Calculated properties

crystal & space group & system & method & remark & result \\
\hline
tetragonal In$_2$Te$_3$ & I4$_1$md, #109 & Sb at the Te position, 8b position, fractional coordinates 0, 0.24, 0.23 & r2SCAN+rVV10 with HSE06 band edges & - & (0/1+) donor level above the valence band 0.37 eV; (0/1+) donor level below the conduction band 1.55 eV; (1-/0) acceptor level above the valence band 0.58 eV; (1-/0) acceptor level below the conduction band 1.33 eV \\
hexagonal InAlO$_3$ & P6$_3$/mmc, #194 & O vacancy, Wyckoff position 4f (1/3, 2/3, 0.09) & DD-RSH-CAM & further charges may be stable & (1+/2+) double donor level above the valence band 3.54 eV; (1+/2+) double donor level below the conduction band 2.00 eV; (0/1+) donor level above the valence band 3.83 eV; (0/1+) donor level below the conduction band 1.72 eV \\
zincblende ZnTe & - & pair made of Cl at the Te position and a Te vacancy & r2SCAN meta-GGA & the host may rearrange around Cl_Te–v_Te(+1) & (1+/3+) transition level above the valence band 0.28 eV \\
monoclinic Al$_2$Ge$_2$O$_7$ & C2/c, #15 & antisite Al on the Ge sublattice & HSE06 hybrid DFT & - & (0/1+) donor level above the valence band 0.88 eV; (0/1+) donor level below the conduction band 4.74 eV; (1-/0) acceptor level above the valence band 1.45 eV; (1-/0) acceptor level below the conduction band 4.17 eV \\